{"formula": "ordered Mg0.25Cd0.75Se0.25Te0.75", "sg": "Amm2, #38", "xc": "optPBE-vdW", "unit cell volume [Å³]": 551.4, "number of atoms in the cell": 16, "volume per atom [Å³]": 34.46}
{"formula": "3R-niobium(IV) selenide", "sg": "R3m, #160", "xc": "rev-vdW-DF2", "cell volume V (hexagonal axes) [Å³]": 201.7, "number of formula units Z": 3}